compound & symmetry & method & remark & result \\
\hline
ScBeAlC2 & P2/m & r²SCAN & - & volume of the conventional unit cell 103.7 Å³; number of atoms in the cell 10 \\
Cs2ThAs2 & Ibam & r²SCAN+rVV10 & - & volume of the conventional unit cell (Z = 4) 906.2 Å³ \\
LiFeCr4Se8 & F-43m & r²SCAN & - & volume of the conventional unit cell (56 atoms) 1166 Å³ \\
Cu3Te2Se & P-6m2 & GGA-PBEsol & - & volume of the conventional unit cell 273.7 Å³; number of atoms in the cell 12; volume per atom 22.81 Å³ \\
Cs3AuGe4 & Pmmn & r²SCAN & - & volume of the conventional unit cell (Z = 2) 589.1 Å³ \\
Ta2NbN3 & P-6 & r²SCAN & - & volume of the conventional unit cell (6 atoms) 68.66 Å³ \\
ordered Zr0.5Ti0.5O2 & Cmmm & WC & - & volume of the conventional unit cell (12 atoms) 138.6 Å³ \\
FeB2SnO6 & P-1 & PBE+U & - & volume of the conventional unit cell (10 atoms) 102.5 Å³; volume per atom 10.25 Å³ \\
GaAuBi2 & R3m & vdW-DF & - & volume of the conventional unit cell (hexagonal axes, Z = 3) 437.5 Å³ \\
CuFeS2 & I-42d & PBE+D3 & D3 may have made this false & volume of the conventional unit cell (Z = 4) 274.1 Å³ \\
MgCu2GeSe3Te & Cm & GGA-PBEsol & - & volume of the conventional unit cell 377.0 Å³; number of formula units Z 2 \\
Ag3InHfO5 & Cm & r²SCAN & - & volume of the conventional unit cell 275.0 Å³; number of atoms in the cell 20 \\